First-principles data

Calculations on a-SiZrBON (28.6 at.% Si, 7.4 at.% Zr, 4.9 at.% B, 18.9 at.% O and 40.2 at.% N) with r2SCAN+rVV10 (remark: a learned potential made the glass) yield a density of 3.339 g/cm³, a Young's modulus of 157.171 GPa, a mean coordination of the cations of 4.169, a mean bond length of 1.802 Å and a formation energy of -1.699 eV/atom.
Calculations on CaSnN2 (space group #29) with r2SCAN+rVV10 yield a density of 4.90 g/cm³, an energy above competing phases of 91 meV/atom and a cohesive energy of 4.43 eV/atom.
With r²SCAN, we obtain for Ge2HgS2Te (space group P-3m1) a density of 6.666 g/cm³, a mean distance to the nearest neighbour of 2.764 Å, a lattice constant a of 4.006 Å, a lattice constant c of 9.634 Å and a mean distance from the Hg site to its 6 nearest neighbours of 2.811 Å.
Calculations on GaV3O9 (space group #15) with r2SCAN+U yield a density of 3.12 g/cm³.
Calculations on Zr3C2Bi (space group P63/mmc) with r²SCAN yield a density of 8.33 g/cm³, an energy above competing phases of -11 meV/atom, a cohesive energy of 6.62 eV/atom and a states at Fermi level of 0.32 per eV per atom.
Calculations on Tl3HoS3 (space group #11) with r2SCAN+rVV10 yield a density of 7.39 g/cm³ and an energy above competing phases of -8 meV/atom.
Calculations on NaFeAs2O7 (space group #14) with r2SCAN+U yield a density of 3.99 g/cm³ and an energy above competing phases of -9 meV/atom.
Calculations on SrC2 (strontium carbide) (space group #2) (starting from P-1 structure 2) with GGA-PBEsol yield a density of 3.318 g/cm³, a mean distance to the nearest neighbour of 1.759 Å, a lattice constant a of 4.094 Å, a lattice constant b of 4.095 Å, a lattice constant c of 4.145 Å and a shortest distance from Sr to another atom of 2.755 Å. Experiment gives SrC2 (I4/mmm) a density of 3.19 g/cm³ (pycnometry).
With HSE06, we obtain for ScAgSnS3 (space group #36) a density of 4.405 g/cm³, a mean distance to the nearest neighbour of 2.496 Å, a lattice constant a of 3.748 Å, a lattice constant b of 14.48 Å, a lattice constant c of 10.21 Å and a mean distance from Ag to its 4 nearest neighbours of 2.749 Å.
With r²SCAN, we obtain for SrAu5Al2As (space group R3m) a density of 10.78 g/cm³, an energy above competing phases of 38 meV/atom, a cohesive energy of 3.75 eV/atom and a states at Fermi level of 0.26 per eV per atom.
Calculations on Hf3B (space group #62) with r²SCAN yield a density of 12.82 g/cm³, an energy above competing phases of 12 meV/atom, a cohesive energy of 6.71 eV/atom and a states at Fermi level of 0.48 per eV per atom.
With r²SCAN, we obtain for Li12Hg5CdSi6O24 (space group Pm) a density of 5.45 g/cm³, an energy above competing phases of 11 meV/atom and a cohesive energy of 4.65 eV/atom.
With r2SCAN+U, we obtain for KNaCu2O4 (space group #59) a density of 3.53 g/cm³ and an energy above competing phases of 20 meV/atom.
With r2SCAN+U+rVV10, we obtain for Bi3Ni4ScO12 (space group #1) a density of 8.23 g/cm³ and an energy above competing phases of 40 meV/atom.
Calculations on BaVSe4 (space group #1) with r²SCAN yield a density of 5.33 g/cm³, an energy above competing phases of 8 meV/atom and a cohesive energy of 4.04 eV/atom.
Calculations on amorphous Hf68Al20Zr12 oxynitride with 28% N with r2SCAN+rVV10 (remark: a learned potential made the glass) yield a density of 8.299 g/cm³, a Young's modulus of 163.567 GPa, a mean coordination of the cations of 5.791, a mean bond length of 2.086 Å and a formation energy of -3.030 eV/atom.
Calculations on FeCoPd3Ge3 (space group #162) with r²SCAN yield a density of 9.60 g/cm³, an energy above competing phases of 105 meV/atom, a cohesive energy of 4.43 eV/atom and a states at Fermi level of 0.20 per eV per atom.
Calculations on In(SeO3)(OH) (space group #2) with r2SCAN+rVV10 yield a density of 4.84 g/cm³, an energy above competing phases of -7 meV/atom and a cohesive energy of 4.03 eV/atom.
Calculations on Ti2SnO6 (space group #14) with r2SCAN+rVV10 yield a density of 5.32 g/cm³, an energy above competing phases of 11 meV/atom and a cohesive energy of 6.27 eV/atom.
Calculations on K3FeO2 (space group #92) with r²SCAN yield a density of 2.56 g/cm³.
Calculations on BaSrPb2O6 (space group #26) with r²SCAN yield a density of 7.97 g/cm³, an energy above competing phases of 9 meV/atom and a cohesive energy of 4.57 eV/atom.
Calculations on LaCu2Sb2 (space group #63) with r²SCAN yield a density of 7.54 g/cm³.
With r2SCAN+rVV10, we obtain for TaPtTe3 (space group #166) a density of 9.74 g/cm³, an energy above competing phases of 112 meV/atom, a cohesive energy of 4.75 eV/atom and a states at Fermi level of 0.55 per eV per atom.
Calculations on amorphous Si88Ta12 oxide with a learned potential yield a density of 2.798 g/cm³, a number density of 64.910 atoms/nm³ and a mean coordination of the cations of 4.116.
Calculations on LiMnOsTcO6 (space group #5) with r2SCAN+U yield a density of 7.14 g/cm³ and an energy above competing phases of 62 meV/atom.
Calculations on InS (space group Pnnm) with r²SCAN yield a density of 4.91 g/cm³, an energy above competing phases of -37 meV/atom and a cohesive energy of 3.38 eV/atom. Experimentally, it has a density of 5.2 g/cm³ (orthorhombic, 298 K).
Calculations on CaGa2P2 (space group #194) with r²SCAN yield a density of 3.83 g/cm³, an energy above competing phases of -34 meV/atom and a cohesive energy of 3.72 eV/atom. Measurements on it find a density of 3.853 g/cm³ (hexagonal, single crystal, 200 K, X-ray density).
With r2SCAN+U, we obtain for Cu2O(O2) (space group #13) a density of 5.76 g/cm³ and an energy above competing phases of 128 meV/atom.
With r2SCAN+rVV10, we obtain for amorphous niobium titanium lanthanum oxide (Nb0.4Ti0.34La0.26O2.07) (remark: a learned potential made the glass) a density of 4.834 g/cm³, a Young's modulus of 79.439 GPa, a mean coordination of the cations of 6.171, a mean bond length of 2.144 Å and a formation energy of -3.266 eV/atom.
With r2SCAN+rVV10, we obtain for amorphous In92Sn8 oxide (remark: a learned potential made the glass) a density of 6.91 g/cm³.
With r2SCAN+rVV10, we obtain for amorphous Ga26Te65Se9 (remark: a learned potential made the glass) a density of 5.340 g/cm³, a Young's modulus of 22.348 GPa, a mean coordination of 2.853, a mean bond length of 2.661 Å and a formation energy of -0.193 eV/atom.
With r²SCAN, we obtain for BaTiP2O8 (space group #164) a density of 3.677 g/cm³, a mean distance to the nearest neighbour of 1.678 Å, a lattice constant a of 5.155 Å, a lattice constant c of 7.361 Å and a mean distance from the Ti site to its 6 nearest neighbours of 1.929 Å.